Computed values

Tl$_2$HfO$_3$ (110) surface (Cmcm, No. 63)
functional: r2SCAN+rVV10
surface ionization potential: 5.56 eV

Ra$_2$CdNpO$_6$ (Fm$\bar{3}$m, No. 225)
functional: DFT-r2SCAN
theoretical E$_g$: 2.34 eV

amorphous Y$_{17}$Hf$_{9.8}$Zr$_{9.4}$O$_{63.8}$
functional: r2SCAN+rVV10
remark: a learned potential made the glass
density: 6.333 g/cc
Young's modulus: 124.813 GPa
average number of nearest neighbors per cation: 6.244
avg. bond length: 2.199 Å
formation energy E$_f$: -3.779 eV/atom

Mg$_2$Ag$_4$In (P1, No. 1)
functional: DFT-r2SCAN
ω$_p$: 5.56 eV
Fermi-surface rms average of v$_F$: 8.84 ×10⁵ m/s
ρ·λ: 14.7 ×10⁻¹⁶ Ω m²
ω$_p$,min: 5.32 eV
largest principal plasma frequency: 5.76 eV
ρλ product along the best axis: 13.9 ×10⁻¹⁶ Ω m²

AgCuHgSiSe$_4$ (I$\bar{4}$, No. 82)
functional: PET-OMAD-S (machine-learned potential)
shear modulus (VRH average): 19.67 GPa
aggregate Young's modulus Y (VRH): 53.30 GPa
C$_{11}$: 79.43 GPa
C$_{12}$: 55.81 GPa
C$_{13}$: 52.06 GPa
C$_{33}$: 73.46 GPa

Al$_7$V$_{24}$SbO$_{72}$ (P$\bar{1}$, No. 2)
functional: DFT-r2SCAN
enthalpy of formation: -2.60 eV/atom

Hf$_6$PtAl$_2$ (P$\bar{6}$2m, No. 189)
functional: PET-MAD-S 1.6 (machine-learned potential)
remark: without LO-TO splitting
highest-frequency Γ mode without LO–TO splitting: 307 1/cm

BaSr$_2$Ti$_2$VN$_6$ (P2$_1$/m, No. 11), double counting: following, bands: r2scan, kelvin: 600
functional: r2SCAN+DMFT at 600 K
spectral weight on magnetic ions normalised to the total at the poorer edge of the DMFT energy gap, assigned 0 if there is no gap or a broad band sets it: 0.00 %